Computed values

[r²SCAN + SOC] SrLaTa2O3N3 (P1), electrons: peak relaxation-time-normalized power factor at room temperature = 6.8 ×10¹⁰ W/(m K² s), peak relaxation-time-normalized power factor at 600 K = 21 ×10¹⁰ W/(m K² s), peak relaxation-time-normalized power factor at 900 K = 37 ×10¹⁰ W/(m K² s)
[r²SCAN+rVV10] Ga2SnTe (R3m, rhombohedral): shear modulus = 21 GPa, Young's modulus (Y) = 55 GPa